We ran PET-OMat-S (machine-learned potential) on Nb2MnAu9 (P4/mmm) and found that its lowest zone-centre optic mode frequency (negative when imaginary) is 24.48 1/cm.
When BaMg2PAs (P3m1) is calculated with PBEsol, the lowest zone-centre optic mode frequency (negative when imaginary) is 94.80 1/cm, the orientation-averaged phonon thermal conductivity at room temperature is 4.993 W/m·K, the in-plane (⊥ c) lattice thermal conductivity at room temperature is 5.395 W/m·K, the lattice thermal conductivity κL along c at room temperature is 4.190 W/m·K and the mean κ_lat of the monoisotopic crystal at room temperature is 5.055 W/m·K.
We ran LDA on LiZrPdGa (F-43m) and found that its lowest zone-centre optic mode frequency (negative when imaginary) is 170.7 1/cm.
We ran PBEsol on Sc3PtGa3Si2 (P-62m) and found that its lowest zone-centre optic mode frequency (negative when imaginary) is 108.9 1/cm, its phonon-limited basal-plane resistivity at room temperature is 46.12 μΩ-cm, its ρc (phonon-limited, 300 K) is 70.05 μΩ-cm, its λep is 0.604 and its electronic mean free path ℓ at room temperature is 4.754 nm.
We ran revPBE0 on SnGeTiO6 (P312) (on the lattice of SnGeSiO6) and found that its lowest zone-centre optic mode frequency (negative when imaginary) is 117.2 1/cm.
We ran HSE06 on TaNiGe2 (P4/mmm) and found that its lowest zone-centre optic mode frequency (negative when imaginary) is 82.71 1/cm.
When BiNbO4 (C2/c) (+2% biaxial strain in the (001) plane) is calculated with PBEsol, the lowest zone-centre optic mode frequency (negative when imaginary) is 64.69 1/cm.
We ran rVV10 on Zr2TiTe6 (P-3m1) and found that its lowest zone-centre optic mode frequency (negative when imaginary) is 21.93 1/cm.
When NiAuIn (Imma) is calculated with HSE06, the lowest zone-centre optic mode frequency (negative when imaginary) is 29.42 1/cm.
We ran PET-OMat-S (machine-learned potential) on CuAgAl2Se2Te2 (P1) and found that its lowest zone-centre optic mode frequency (negative when imaginary) is 40.14 1/cm.
We ran r²SCAN on TlBiSe2 (R3m) and found that its lowest zone-centre optic mode frequency (negative when imaginary) is 39.07 1/cm.
When RbIn2ClBr2 (I4/mmm) (on the lattice of KIn2ClBr2) is calculated with PBEsol, the lowest zone-centre optic mode frequency (negative when imaginary) is 14.28 1/cm, the mean high-frequency relative permittivity is 5.513 and the n∞ (orientational average) is 2.348.
When AgSnF6 (P-1) (+1.5% biaxial strain in the (001) plane) is calculated with PBEsol, the lowest zone-centre optic mode frequency (negative when imaginary) is 62.50 1/cm.
We ran HSE06 on SrCuSn (P6_3/mmc) (on the lattice of SrCuGe) and found that its lowest zone-centre optic mode frequency (negative when imaginary) is 17.56 1/cm.
We ran PBEsol on Zr2VCo3 (P6_3/mmc) and found that its lowest zone-centre optic mode frequency (negative when imaginary) is 74.72 1/cm.
We ran PET-OMat-S+D3(BJ) (machine-learned potential) on RbKLi2Te2 (P4mm) and found that its lowest zone-centre optic mode frequency (negative when imaginary) is 65.41 1/cm.
We ran HSE06 on BaAuGa2 (Cmcm) and found that its lowest zone-centre optic mode frequency (negative when imaginary) is 50.86 1/cm.
We ran PBEsol on TiAuAl (F-43m) and found that its lowest zone-centre optic mode frequency (negative when imaginary) is 228.5 1/cm and its Δn (ne − no) is 0.000.
When BeCdGe2P4 (I-4) is calculated with PET-OMAD-S (machine-learned potential), the lowest zone-centre optic mode frequency (negative when imaginary) is 88.53 1/cm, the orientation-averaged phonon thermal conductivity at room temperature is 17.61 W/m·K, the in-plane (⊥ c) lattice thermal conductivity at room temperature is 18.69 W/m·K, the lattice thermal conductivity κL along c at room temperature is 15.46 W/m·K and the mean κ_lat of the monoisotopic crystal at room temperature is 18.97 W/m·K.
We ran PBEsol on In3Ga2As4Bi (R3m) and found that its lowest zone-centre optic mode frequency (negative when imaginary) is 19.43 1/cm.
When HfTa2V3C6 (P4/mmm) is calculated with PET-MAD-S 1.6 (machine-learned potential), the lowest zone-centre optic mode frequency (negative when imaginary) is 58.04 1/cm.
When Zr2RuSi2 (Immm) (+1% uniaxial strain along [001], other dimensions held) is calculated with HSE06, the lowest zone-centre optic mode frequency (negative when imaginary) is 146.7 1/cm.
We ran PET-OMat-S (machine-learned potential) on PtCoO2 (R-3m) (-1.5% biaxial strain in the (10-10) plane) and found that its lowest zone-centre optic mode frequency (negative when imaginary) is 157.6 1/cm.
We ran LDA on SrGaP (P4/nmm) and found that its lowest zone-centre optic mode frequency (negative when imaginary) is -56.42 1/cm.
We ran PET-MAD-S 1.6 (machine-learned potential) on BeHg3S4 (P-43m) and found that its lowest zone-centre optic mode frequency (negative when imaginary) is 27.34 1/cm.
When CuAsS (P-3m1) (-2.4% biaxial strain in the (10-10) plane, other dimensions held) is calculated with PBEsol, the lowest zone-centre optic mode frequency (negative when imaginary) is 46.97 1/cm.
We ran WC on CuAu-ordered CuGaS2 and found that its lowest zone-centre optic mode frequency (negative when imaginary) is 81.39 1/cm.
We ran vdW-DF2 on YAuSTe (R-3m) and found that its lowest zone-centre optic mode frequency (negative when imaginary) is -33.97 1/cm.
When Sc2ZnSi2 (P4/mbm) is calculated with PBEsol, the lowest zone-centre optic mode frequency (negative when imaginary) is 83.80 1/cm, the phonon-limited basal-plane resistivity at room temperature is 19.93 μΩ-cm, the ρc (phonon-limited, 300 K) is 28.74 μΩ-cm, the λep is 0.163 and the electronic mean free path ℓ at room temperature is 14.53 nm.
When BaPdBiO6 (P312) is calculated with r²SCAN, the lowest zone-centre optic mode frequency (negative when imaginary) is 88.52 1/cm.
When ScZr3O (Pm-3m) is calculated with PBEsol, the lowest zone-centre optic mode frequency (negative when imaginary) is 154.3 1/cm, the λep is 0.677 and the electronic mean free path ℓ at room temperature is 2.806 nm.
When In2Ga2Se3Te (Cm) (+2% biaxial strain in the (100) plane) is calculated with r2SCAN+D3(BJ), the lowest zone-centre optic mode frequency (negative when imaginary) is 44.19 1/cm.